formula	symmetry	theory	cell volume (Z = 1) [Å³]	volume per atom [Å³]
AlMgPt2	P4/mmm	r2SCAN meta-GGA	59.08	14.77